{"compound": "Sb", "space_group": "P6₃/mmc, #194", "method": "PBE+D3(BJ)", "volume of the conventional unit cell [Å³]": 51.98, "number of atoms in the cell": 2, "volume per atom [Å³]": 25.99}
{"compound": "Rh₈PdPt intermetallic", "space_group": "P4/m, #83", "method": "HSE06", "volume of the unit cell (Z = 1) [Å³]": 137.9}
{"compound": "As₂S₃Sc₄", "space_group": "R-3m, #166", "method": "r2SCAN+rVV10", "unit cell volume (hexagonal axes) [Å³]": 572.7, "number of formula units Z": 3, "volume per atom [Å³]": 21.21}
{"compound": "silver bismuth oxide (AgBiO₂)", "space_group": "P2₁/m, #11", "method": "r2SCAN", "cell volume (Z = 2) [Å³]": 145.6}
{"compound": "YOF", "space_group": "P-4", "method": "r2SCAN", "unit-cell volume (60 atoms) [Å³]": 810.0, "volume per atom [Å³]": 13.50}
{"compound": "AuGaHfO3", "space_group": "P21/c", "method": "r2SCAN", "unit-cell volume (Z = 12) [Å³]": 931.0, "volume per atom [Å³]": 12.93}
{"compound": "alpha-Sc", "method": "r2SCAN", "unit-cell volume [Å³]": 49.98, "number of atoms in the cell": 2}
{"compound": "Hf2ZrC3", "space_group": "Fmmm", "method": "SevenNet-l3i5 (machine-learned potential)", "unit cell volume [Å³]": 306.6, "number of atoms in the cell": 24, "volume per atom [Å³]": 12.77}